## bismuth indium sulfide Bi₃In₅S₁₂ (#12), vacancy on the Bi sublattice (V(Bi)), site 4i at 0.45 0 0.29, in the growth that favours it most
r2SCAN with HSE06 band edges results
remark: further charges may be stable
E_form (EF at midgap): 1.01 eV

## Bi₂S₆O₂₁ (#2), Bi-site Mg (Mg(Bi)), site 2i at 0.34 0.41 0.72, in the growth that favours it most
r2SCAN+rVV10 with HSE06 band edges results
remark: further charges may be stable
E_form (EF at midgap): 0.34 eV

## strontium calcium selenide SrCa₂Se₃ (#164), Ca-site La (La(Ca)), in the growth that favours it most
r2SCAN+rVV10 with HSE06 band edges results
E_form (EF at midgap): -0.74 eV

## rubidium dysprosium sulfide RbDyS₂ (#166), interstitial Dy (Dyᵢ), in the growth that favours it most
r2SCAN+rVV10 with HSE06 band edges results
E_form (EF at midgap): 1.70 eV

## Zn₂SiO₄-III (#62), interstitial O (Oᵢ), in the growth that favours it most
r2SCAN with HSE06 band edges results
E_form (EF at midgap): 3.33 eV

## strontium calcium oxide SrCa₂O₃ (#164), vacancy on the Sr sublattice (V(Sr)), in the growth that favours it most
r2SCAN with HSE06 band edges results
E_form (EF at midgap): 0.03 eV

## C₁₆H₁₅NO₃S₂ (#2), vacancy on the C sublattice (V(C)), site 2i at 0.08 0.71 0.52, in equilibrium with the phases into which the crystal would decompose
r2SCAN+rVV10 with HSE06 band edges results
E_form (EF at midgap): 0.72 eV

## HfS2 (R-3m), Nb on Hf's site, in the growth that favours it most
r2SCAN+rVV10 with HSE06 band edges results
E_form (EF at midgap): 0.60 eV

## Sr₂B₅O₉(OH)·H₂O (#1), B-site Be (Be(B)), site 1a at 0.35 0.16 0.42, in the growth that favours it most
r2SCAN with HSE06 band edges results
remark: further charges may be stable
E_form (EF at midgap): 0.12 eV

## zinc beryllium telluride Zn₃BeTe₄ (#215), vacancy on the Zn sublattice (V(Zn)), in the growth that favours it most
r2SCAN+rVV10 with HSE06 band edges results
remark: further charges may be stable
E_form (EF at midgap): -0.11 eV

## Ag₁₀Si₃S₁₁ (#2), S-site P (P(S)), site 2i at 0.28 0.16 0.61, in the growth that favours it most
r2SCAN with HSE06 band edges results
remark: further charges may be stable
E_form (EF at midgap): 0.84 eV

## lithium hafnium oxide Li₂HfO₃ (#15), O-site C (C(O)), site 8f at 0.23 0.42 0.51, in the growth that favours it most
r2SCAN with HSE06 band edges results
remark: further charges may be stable
E_form (EF at midgap): 4.38 eV

## PtTeSe₄ (#12), Te-on-Pt antisite (Te(Pt)), in the growth that favours it most
r2SCAN+rVV10 with HSE06 band edges results
remark: further charges may be stable; Its formation energy is below zero at every Fermi level, so either the crystal takes up this defect in bulk, or a competing phase that would limit it isn't listed
E_form (EF at midgap): -0.13 eV

## RbNdMo2O8 (Pbcn), Sm on Nd's site, in the growth that favours it most
r2SCAN with HSE06 band edges results
E_form (EF at midgap): 0.06 eV

## magnesium aluminum oxide MgAl₂O₄ (#63), Mg-on-Al antisite (Mg(Al)), in the growth that favours it most
r2SCAN with HSE06 band edges results
remark: further charges may be stable
E_form (EF at midgap): -0.87 eV

## lutetium hafnium oxide Lu₄Hf₃O₁₂ (#2), O-site Cl (Cl(O)), site 2i at 0.41 0.58 0.18, in the growth that favours it most
r2SCAN with HSE06 band edges results
remark: further charges may be stable
E_form (EF at midgap): 1.14 eV